DFT-r2SCAN predicts that MnTiO3 (space group R3c) (remark: not the ground state) has a unit cell volume (hexagonal axes, Z = 6) of 320.6 Å³.
DFT-r2SCAN predicts that I-type YbIr$_2$Si$_2$ has a unit cell volume of 163.4 Å³ and a number of formula units Z of 2.